DFT results

V$_{3}$MnGa$_{2}$C$_{2}$ (No. 187); PET-OMat-S (machine-learned potential); ΔH$_{f}$: -0.45 eV atom⁻¹